At the PET-MAD-S 1.6 (machine-learned potential) level, In₄Ga₂P₃As₃ in P-4m2 shows a volume of the unit cell (12 atoms) of 301.6 Å³.

At the r2SCAN level, LaGaSi in I4₁md shows a unit cell volume of 269.4 Å³, a number of formula units Z of 4 and a volume per atom of 22.45 Å³.

At the r2SCAN level, ZrPt₄Hg₃Au in Fmm2 shows a unit-cell volume (Z = 4) of 650.4 Å³.

At the r2SCAN+D4 level, alpha-YAl₃ shows a cell volume (8 atoms) of 155.3 Å³.

At the r2SCAN level, CoIrZnGa in F-43m shows a unit cell volume of 202.7 Å³, a number of formula units Z of 4 and a volume per atom of 12.67 Å³.

According to r2SCAN, LiZr₄N₅ in I4/m has a unit cell volume of 233.6 Å³ and a number of atoms in the cell of 20.

According to EAM (force field), Co₃PdNi₂ in P3m1 has a volume of the unit cell (6 atoms) of 71.01 Å³.

According to r2SCAN, Ba₂Ga₃Ge in Fmmm has a unit-cell volume (48 atoms) of 1359 Å³.

At the r2SCAN level, FeTeSe in Pmn2₁ shows a unit cell volume (Z = 2) of 112.9 Å³.

According to PBEsol, TaCo3 in I4/mmm has a volume of the unit cell (8 atoms) of 93.99 Å³ and a volume per atom of 11.75 Å³.

According to r2SCAN, SrAg₂Au₄ in I4/mmm has a unit-cell volume (Z = 2) of 284.3 Å³.

According to WC, Sr₂NiZnN in P4/mmm has a volume of the conventional unit cell (5 atoms) of 99.55 Å³.

At the PBEsol level, MgHf₂RuRh₂ in P4/mmm shows a unit cell volume (Z = 1) of 96.66 Å³ and a volume per atom of 16.11 Å³.

According to r2SCAN, Hf3TiO8 in P2/m has a volume of the conventional unit cell of 142.9 Å³ and a number of formula units Z of 1.

According to r2SCAN+U, BiFe2SnO6 in P1 has a unit cell volume of 122.9 Å³ and a number of atoms in the cell of 10.

According to r2SCAN+SOC, Au3CuSn3 in R-3 has a conventional cell volume (hexagonal axes) of 922.6 Å³ and a number of atoms in the cell of 42.

According to r2SCAN, ZrPd₂Pt in Cmcm has a unit cell volume of 257.8 Å³, a number of formula units Z of 4 and a volume per atom of 16.11 Å³.

According to PET-OMat-S (machine-learned potential), MnIr₃Si₄ in R3 has a cell volume V (hexagonal axes) of 324.8 Å³ and a number of formula units Z of 3.

At the r2SCAN level, In4Se3 in Pnnm shows a conventional cell volume (28 atoms) of 801.1 Å³.

At the r2SCAN level, LaIrPt in Imma shows a cell volume of 271.9 Å³, a number of atoms in the cell of 12 and a volume per atom of 22.66 Å³.

At the r2SCAN level, Pr2MgNiO6 in R-3 shows a cell volume (hexagonal axes) of 336.6 Å³, a number of formula units Z of 3 and a volume per atom of 11.22 Å³.

According to r2SCAN+rVV10, Ge₇Te₈ in Fm-3m has a conventional cell volume of 1598 Å³ and a number of formula units Z of 4.

According to PBEsol, Ti5WCu4 in P4/mmm has a unit cell volume (10 atoms) of 144.1 Å³.

According to r2SCAN, SmRh₂Si₂ in I4/mmm has a unit cell volume (10 atoms) of 166.3 Å³.